Simulation summary

compound, space group, case, method, remark, result
TiTa5W6, C2/m, "neutral O interstitial, 24-atom cell, from the pure elements", HSE06, doubtful: it includes the strain energy of another functional's geometry, energy of formation -2.98 eV
barium hexafluorostannate, Fm-3m, -, PET-MAD-S 1.6 (machine-learned potential), -, mean atomic volume 24.0 Å3/atom
Cd4S2SeTe, R3m, -, PET-MAD-S 1.6 (machine-learned potential), -, B_0 49 GPa
Ag5Zn4Sn, P4/mmm, 119Sn Mössbauer effect, r2SCAN, -, Sn Mössbauer shift δ (w.r.t. CaSnO3 or SnO2) 2.66 mm/s; Sn Mössbauer ΔE_Q -0.50 mm/s; Sn-site V_zz 6.04 ×10²¹ V/m²; EFG asymmetry (Sn) 0.00